Q: What does DFT (r2SCAN) give for Co3Al2B2 in No. 65?
A: The hull distance is 46 meV per atom, the crystal binding energy relative to isolated atoms is 5.16 eV per atom, the total DOS at the Fermi energy is 0.29 per eV per atom, the bare Sommerfeld coefficient is 4.83 mJ/(mol K²) and the crystallographic density D_x is 6.20 g/cm3.

Q: What does PBEsol+DMFT give for Ti4AlC2O in P-6m2?
A: The electronic specific heat coefficient is 8.888 mJ/(mol K²).

Task: estimate the r2SCAN+DMFT at 600 K with a fixed double counting result for CoNiSi4 in No. 166.
Answer: magnetic-ion share of the DMFT DOS at the gap edge where that share is smaller (0 if gapless or if a wide band sets the gap) 0.00 % and electronic heat capacity coefficient by DMFT 2.4 mJ/(mol K²)

Task: estimate the PET-MAD, harmonic, on a structure that the potential relaxed and DFT didn't result for YGa3N4 in No. 36.
Answer: MLIP ratio of the top to the bottom of the first phonon gap (1 if gapless) 1, ZPE (MLIP) 70.7 meV per atom and vibrational entropy at 298 K from a machine-learning potential 143.2 J/(mol K)

Task: estimate the DFT (r2SCAN) result for YNi3Al2 in No. 191.
Answer: hull distance 0.0 meV per atom, crystal binding energy relative to isolated atoms 4.82 eV per atom, total DOS at the Fermi energy 0.49 per eV per atom, bare Sommerfeld coefficient 6.96 mJ/(mol K²) and crystallographic density D_x 5.99 g/cm3

Q: What does PET-OMAD-S (machine-learned potential) give for rock-salt cesium bromide (CsBr) in No. 225?
A: The average linear CTE at 300 K is 39.60 ppm/K, the average Grüneisen parameter at 300 K is 1.610, the heat capacity at constant pressure (300 K) is 52.38 J/(mol K) and the entropy at 298.15 K is 117.90 J/(mol K).
Experimentally, CsBr (CsCl structure, Pm-3m) has a Grüneisen parameter of 1.93 (298 K, thermal expansion data) and a heat capacity of 51.8 J/(mol K) (300 K). Experimentally, CsBr (Pm-3m) has a standard entropy of 113.1 J/(mol K) (298 K). Experimentally, CsBr (cubic, Pm-3m) has a linear thermal expansion coefficient of 48 10⁻⁶/K (single crystal).

Q: What does DFT (r2SCAN) give for Y4Mg7Si6 in No. 12?
A: The hull distance is 52 meV per atom, the crystal binding energy relative to isolated atoms is 3.80 eV per atom, the total DOS at the Fermi energy is 0.39 per eV per atom, the bare Sommerfeld coefficient is 15.5 mJ/(mol K²) and the crystallographic density D_x is 3.18 g/cm3.

Task: estimate the r2SCAN+DMFT at 600 K with a fixed double counting result for Ti3CSb in Imma (double counting: fixed, bands: r2scan, kelvin: 600).
Answer: magnetic-ion share of the DMFT DOS at the gap edge where that share is smaller (0 if gapless or if a wide band sets the gap) 0.00 % and electronic heat capacity coefficient by DMFT 8.65 mJ/(mol K²)

Q: What does DFT (r2SCAN) give for MgRh2Zn in No. 123?
A: The hull distance is 0.0 meV per atom, the crystal binding energy relative to isolated atoms is 3.97 eV per atom, the total DOS at the Fermi energy is 0.48 per eV per atom, the bare Sommerfeld coefficient is 4.48 mJ/(mol K²) and the crystallographic density D_x is 8.82 g/cm3.

Q: What does DFT (r2SCAN) give for CuZn3Al12 in No. 123?
A: The hull distance is 63 meV per atom, the crystal binding energy relative to isolated atoms is 3.19 eV per atom, the total DOS at the Fermi energy is 0.36 per eV per atom, the bare Sommerfeld coefficient is 13.6 mJ/(mol K²) and the crystallographic density D_x is 3.93 g/cm3.

Task: estimate the DFT (r2SCAN) result for iridium (Ir) in No. 166.
Answer: hull distance 57 meV per atom, crystal binding energy relative to isolated atoms 7.07 eV per atom, total DOS at the Fermi energy 1.01 per eV per atom, bare Sommerfeld coefficient 2.38 mJ/(mol K²), crystallographic density D_x 22.41 g/cm3 and E_form (SOC) 0.056 eV per atom
Experimentally, Ir (Fm-3m) has a Sommerfeld coefficient of 3.27 mJ/(mol K²). Experimentally, Ir (fcc, Fm-3m) has a cohesive energy of 160 kcal/mol (heat of sublimation) and a density of 22.42 g/cm³ (293 K).

Q: What does DFT (r2SCAN) give for Au2AgGa in No. 123?
A: The hull distance is 86 meV per atom, the crystal binding energy relative to isolated atoms is 3.20 eV per atom, the total DOS at the Fermi energy is 0.26 per eV per atom, the bare Sommerfeld coefficient is 2.44 mJ/(mol K²), the crystallographic density D_x is 13.88 g/cm3 and the E_form (SOC) is -0.061 eV per atom.

Q: What does r2SCAN+rVV10 give for SnBi2As3 in No. 139?
A: The hull distance is 52 meV per atom, the crystal binding energy relative to isolated atoms is 2.97 eV per atom, the total DOS at the Fermi energy is 0.39 per eV per atom, the bare Sommerfeld coefficient is 5.46 mJ/(mol K²), the crystallographic density D_x is 8.24 g/cm3 and the E_form (SOC) is 0.031 eV per atom.

Q: What does DFT (r2SCAN) give for YIrPdIn in No. 216?
A: The hull distance is 99 meV per atom, the crystal binding energy relative to isolated atoms is 5.15 eV per atom, the total DOS at the Fermi energy is 0.46 per eV per atom, the bare Sommerfeld coefficient is 4.36 mJ/(mol K²), the crystallographic density D_x is 11.15 g/cm3 and the E_form (SOC) is -0.702 eV per atom.

Task: estimate the DFT (r2SCAN) result for La2YMgFe in P4/mmm.
Answer: hull distance 195 meV per atom, crystal binding energy relative to isolated atoms 3.54 eV per atom, total DOS at the Fermi energy 1.10 per eV per atom, bare Sommerfeld coefficient 13.00 mJ/(mol K²) and crystallographic density D_x 5.01 g/cm3

Q: What does r2SCAN+rVV10 give for BiSbS3 in No. 62?
A: The heat capacity C_v at 50 K is 44.5 J/(mol K), the heat capacity C_v at 100 K is 81.5 J/(mol K), the heat capacity C_v at 200 K is 109.5 J/(mol K), the heat capacity C_v at 298 K is 117.5 J/(mol K), the heat capacity C_v at 600 K is 123.0 J/(mol K) and the heat capacity C_v at 1000 K is 124.0 J/(mol K).

Task: estimate the PBEsol+DMFT result for HfTiRhAg3 in No. 99.
Answer: electronic specific heat coefficient 22.002 mJ/(mol K²)

Q: What does r2SCAN+U give for La3YFe4O12 in No. 6?
A: The vib. entropy (50 K) is 26 J/(mol K), the vib. entropy (100 K) is 102 J/(mol K), the vib. entropy (200 K) is 276 J/(mol K), the vib. entropy (298 K) is 424 J/(mol K), the vib. entropy (600 K) is 734 J/(mol K) and the vib. entropy (1000 K) is 980 J/(mol K).

Task: estimate the DFT (r2SCAN) result for MgCoRuSn in No. 216.
Answer: hull distance 94 meV per atom, crystal binding energy relative to isolated atoms 4.07 eV per atom, total DOS at the Fermi energy 0.29 per eV per atom, bare Sommerfeld coefficient 2.72 mJ/(mol K²), crystallographic density D_x 8.36 g/cm3 and E_form (SOC) -0.066 eV per atom

Task: estimate the DFT (r2SCAN) result for MnCo6Al5 in No. 65.
Answer: vib. entropy (50 K) 6 J/(mol K), vib. entropy (100 K) 48 J/(mol K), vib. entropy (200 K) 163 J/(mol K), vib. entropy (298 K) 259 J/(mol K), vib. entropy (600 K) 452 J/(mol K) and vib. entropy (1000 K) 602 J/(mol K)

Q: What does PBEsol+DMFT give for Hf3TiC4 in No. 47?
A: The electronic specific heat coefficient is 2.672 mJ/(mol K²).

Q: What does DFT (r2SCAN) give for Ba4Sn3O10 in No. 139?
A: The heat capacity C_v at 50 K is 76 J/(mol K), the heat capacity C_v at 100 K is 187 J/(mol K), the heat capacity C_v at 200 K is 303 J/(mol K), the heat capacity C_v at 298 K is 355 J/(mol K), the heat capacity C_v at 600 K is 403 J/(mol K) and the heat capacity C_v at 1000 K is 416 J/(mol K).

Q: What does PBEsol+DMFT give for the (11-20) surface of LaCo2 in No. 191 (9.7 Å thick film)?
A: The electronic specific heat coefficient is 40.83 mJ/(mol K²).

Q: What does DFT (r2SCAN) give for La4ZnAl3 in No. 166?
A: The hull distance is 65 meV per atom, the crystal binding energy relative to isolated atoms is 3.86 eV per atom, the total DOS at the Fermi energy is 0.65 per eV per atom, the bare Sommerfeld coefficient is 12.32 mJ/(mol K²) and the crystallographic density D_x is 5.29 g/cm3.